First-principles data

## CrTa2Se6 in C2/m
r²SCAN + SOC results
orbital moments (spins along b, Ta): -0.009 μB

## V3Mo3Al2 in R32
r²SCAN + SOC results
orbital moments (spins along c, V): -0.010 μB
orbital moments (spins along c, Mo): -0.001 μB
orbital moments (spins along a, V): -0.008 μB
orbital moments (spins along a, Mo): -0.003 μB